{"formula": "half-Heusler TiFeSb", "case": "j: 0.4, double counting: fixed, bands: r2scan, kelvin: 600", "xc": "r2SCAN+DMFT at 600 K with J = 0.4 eV and a fixed double counting, paramagnetic", "paramagnet's gap by DMFT [eV]": 0.0, "paramagnet's largest lasting local moment along one axis by DMFT [μB]": 0.60, "largest instantaneous local moment along one axis by DMFT [μB]": 1.63}
{"formula": "rhombohedral Y2NiRu3", "sg": "#166", "xc": "r2SCAN+DMFT at 600 K with a fixed double counting, paramagnetic", "paramagnet's gap by DMFT [eV]": 0.0, "mass enhancement by DMFT": 1.16, "electronic heat capacity coefficient γ by DMFT, per formula unit [mJ/(mol K²)]": 7.9, "largest instantaneous local moment along one axis by DMFT [μB]": 1.51, "paramagnet's largest lasting local moment along one axis by DMFT [μB]": 0.09}